monoclinic S1 Se1 Tl1 in P21/c, monoclinic was studied in DFT-HSE06, where its cell volume V (Z = 4) equals 358.0 Å³.